First-principles data

Within r²SCAN+D4, Bi₃LiO₄I₂ (Cmcm) is found to have a net moment of 0.00 μB per formula unit.
Rb2CuAuBr6 (P21/c) was studied in HSEsol, where its magnetic moment equals 0.00 μB per formula unit.
Tl₄Ca₃ (R3̄) was studied in r²SCAN, where its net moment equals 0.00 μB/formula unit.
Pb₂BiO₆P (Cmc2₁) was studied in r²SCAN, where its magnetic moment equals 0.00 μB per formula unit.
PtMn₃As (P4̄m2) was studied in r²SCAN, where its total magnetic moment equals 0.00 μB per formula unit.
Within r²SCAN+rVV10, Cr2Se2S (Pna21) is found to have a total magnetic moment of 6.0 μB per formula unit.
Eu2MgF6 (I4/mmm) was studied in r²SCAN (remark: the magnetic order is undecided), where its magnetic moment equals 14.00 μB/formula unit.
Within r²SCAN+U, KCuNiF6 (Pnma) is found to have a magnetic moment of 0.00 μB/formula unit.
LiRb₅O₂S (P4/mmm) was studied in r²SCAN+rVV10, where its net moment equals 0.00 μB/formula unit.
Within GGA-PBEsol, Cu₂Ni₁₂PtAl (I4/mmm) (remark: another spin order may be lower) is found to have a magnetic moment of 4.78 μB per formula unit.
Al₄AgPt₂Co (Pmmm) was studied in LDA, where its magnetic moment per formula unit equals 0.39 μB.
MoBiSrKO₆ (Pna2₁) was studied in HSEsol, where its total magnetic moment equals 0.00 μB/formula unit.
Within r²SCAN+rVV10, Cu₄Hf₈NaSi₈As₄Te₂Se₂Cl (I4/mmm) is found to have a net moment of 0.00 μB/formula unit.
ScNa₃Br₆ (Fm3̄m) was studied in r²SCAN+rVV10, where its magnetic moment equals 0.00 μB per formula unit.
Within r²SCAN, Gd3InO6 (Cmc21) is found to have a magnetic moment of 0.00 μB per formula unit.
Within r²SCAN, Pt₃ZnO₆ (Cmmm) is found to have a net magnetic moment per formula unit of 0.00 μB.